Simulation summary

Q: What does r2SCAN give for Sr2Pt3GaGe4 (space group P-4m2)?
A: The absorption cross section per particle volume (C_abs/V) for a small sphere immersed in water, 400 to 700 nm is 25 μm²/μm³ and the absorption cross section per particle volume (C_abs/V) for a small sphere immersed in water, 700 to 1350 nm is 5.9 μm²/μm³.

Q: What does r2SCAN+rVV10 give for AlAs(111)A covered by Ru(0001) (remark: this method failed a lab check: work of separation)?
A: The ideal work of separation (W_sep) is 2.33 J/m².

Q: What does r2SCAN + spin-orbit coupling give for free holes in V3NbO10 (space group P-4m2)?
A: The Seebeck coefficient α for a doping density of 1e+18/cm³ at 600 K is 695 uV/K, the Seebeck coefficient α for a doping density of 1e+19/cm³ at 600 K is 496 uV/K, the Seebeck coefficient α for a doping density of 1e+20/cm³ at 600 K is 301 uV/K and the Seebeck coefficient α for a doping density of 1e+21/cm³ at 600 K is 122 uV/K.

Q: What does r2SCAN give for Rh2CoZr6 (space group Amm2)?
A: The number of electrons in occupied 4d states per Zr atom is 3.1, the E_F-referenced center of mass of the occupied Zr 4d partial DOS is -2.02 eV, the number of electrons in occupied 3d states per Co atom is 7.9, the E_F-referenced center of mass of the occupied Co 3d partial DOS is -2.30 eV, the number of electrons in occupied 4d states per Rh atom is 8.3 and the E_F-referenced center of mass of the occupied Rh 4d partial DOS is -3.05 eV.

Task: estimate the r2SCAN+rVV10 result for C5N2S3Cl3 (space group P21/c).
Answer: number of electrons in occupied 2p states per C atom 2.3, occupied C 2p band center relative to the valence band maximum -6.77 eV, number of electrons in occupied 2p states per N atom 3.4, occupied N 2p band center relative to the valence band maximum -5.12 eV, number of electrons in occupied 3p states per S atom 3.6 and occupied S 3p band center relative to the valence band maximum -4.97 eV

Q: What does r2SCAN give for Y2NiPdC (space group P4/mmm)?
A: The 4d-projected local density of states at the Fermi level per eV per yttrium atom is 0.45, the 3d-projected local density of states at the Fermi level per eV per nickel atom is 0.62, the 4d-projected local density of states at the Fermi level per eV per palladium atom is 0.12 and the 2p-projected local density of states at the Fermi level per eV per carbon atom is 0.28.

Q: What does r2SCAN + spin-orbit coupling give for free holes in La4N2Se2S (space group C2/m) (remark: The undoped crystal's own electrons and holes change the coefficient by 10 μV/K or more up to 10¹⁸ per cm³ at 900 K, and the second set's often at heavier doping and lower temperature too. Those values hang on the gap, and on giving electrons and holes the same relaxation time. r2SCAN usually makes a gap too narrow. HSE06 gives these bands a gap of 1.62 eV)?
A: The Seebeck coefficient α for a doping density of 1e+18/cm³ at 900 K is 624 uV/K, the Seebeck coefficient α for a doping density of 1e+19/cm³ at 900 K is 463 uV/K, the Seebeck coefficient α for a doping density of 1e+20/cm³ at 900 K is 272 uV/K and the Seebeck coefficient α for a doping density of 1e+21/cm³ at 900 K is 120 uV/K.

Q: What does r2SCAN give for Sn3InPt4Ca2 (space group P-4m2)?
A: The average volume per atom is 22.2 Å3/atom.

Q: What does r2SCAN give for NbVInC (space group P-3m1)?
A: The net magnetization is 0.00 μB/atom.

Task: estimate the r2SCAN result for the AlSr3HO4(1 1 2) surface (space group I4/mcm) (outermost layer a half layer of Sr4O2, subsurface 2 O).
Answer: average surface stress (f_xx + f_yy)/2 (positive in tension) -0.4 N/m

Task: estimate the r2SCAN result for a random substitutional alloy of Cu2CdSn0.25Ge0.75Se4 (space group I-42m).
Answer: average volume per atom 23.4 Å3/atom

Task: estimate the r2SCAN result for Sn4Ir (space group P3_121) (at a temperature of 600 K).
Answer: upper cut-off frequency enclosing 50% of the integrated spectral thermal conductivity κ(ω) 32 1/cm and upper cut-off frequency enclosing 90% of the integrated spectral thermal conductivity κ(ω) 71 1/cm

Task: estimate the r2SCAN result for Al3Pd2Sr4 (space group C2/m).
Answer: imaginary part of the interband dielectric function at 0.5 eV 71, imaginary part of the interband dielectric function at 0.75 eV 45, imaginary part of the interband dielectric function at 1 eV 29, imaginary part of the interband dielectric function at 1.25 eV 20, imaginary part of the interband dielectric function at 1.5 eV 18 and imaginary part of the interband dielectric function at 2 eV 8.8

Task: estimate the r2SCAN result for In4AgSr (space group Cmcm).
Answer: width of the hyperbolic region 0.00 eV and interband ε_2 averaged over 800–2500 nm 65

Q: What does r2SCAN+D3(BJ) give for a neutral Cu interstitial (Cu_i) in VB2F8 (space group C2/m) (supercell size: 33 atoms, reference: pure elements)?
A: The formation energy is 3.76 eV.

Q: What does r2SCAN give for RbK2NaRu2O8 (space group P21/c)?
A: The theoretical density is 3.99 g/cm³, the E_compound − E_competing phases is 4 meV atom⁻¹ and the cohesive energy is 4.25 eV/atom.